We ran HSE12s on Cu2TiF8 [P-3m1, no. 164] (remark: another spin order may be lower) and found that its total magnetic moment per formula unit is 2.00 Bohr magnetons.
We ran r²SCAN on AgZrGe [P4/nmm, no. 129] and found that its total magnetic moment per formula unit is 0.00 Bohr magnetons.
When Co4NaS4 [I4/m, no. 87] is calculated with GGA-PBE, the total magnetic moment per formula unit is 0.00 Bohr magnetons.
When WNb3S8 [R3m, no. 160] is calculated with optB86b-vdW, the total magnetic moment is 0.00 μB/formula unit.
We ran r²SCAN on Ga6Co5Mn [P4/mmm, no. 123] and found that its total magnetic moment is 2.11 μB/formula unit.
When P5Cl3O10 [R3, no. 146] is calculated with r2SCAN+D4, the net magnetic moment is 0.00 μB per formula unit.
We ran r2SCAN+rVV10 on SnTiAg2O6 [P2, no. 3] and found that its magnetic moment is 0.00 μB per formula unit.
We ran r²SCAN on Bi2Au2Cu4Pd2MgCa [Cm, no. 8] and found that its magnetic moment is 0.00 μB/formula unit.
We ran HSE06+D3 on L12 Pt3Sc [Pm-3m, no. 221] and found that its magnetic moment is 0.27 μB per formula unit.
We ran r2SCAN+rVV10 on chalcopyrite GaAgS2 and found that its magnetic moment is 0.00 μB/formula unit.
We ran r²SCAN on stannite Cu2CdSnS4 [I-42m] and found that its total magnetic moment is 0.00 μB per formula unit.
We ran GGA-PBE on IrOs3Y2 [P63/mmc, no. 194] and found that its net magnetic moment is 0.00 μB/formula unit.
We ran BEEF-vdW on Ga4Co8Nb3Ta [Pm-3m, no. 221] (remark: another spin order may be lower) and found that its total spin moment is 8.0 μB per formula unit.
When In2AuLa5 [I4/mcm, no. 140] is calculated with r²SCAN, the total spin moment per formula unit is 0.17 μB.
We ran r²SCAN on NiCoRh2 [C2/m, no. 12] (remark: another spin order may be lower) and found that its total magnetic moment is 4.35 μB/formula unit.
When monoclinic Cr3Se4 [C2/m] is calculated with GGA-PBEsol, the net magnetic moment is 10.00 μB per formula unit.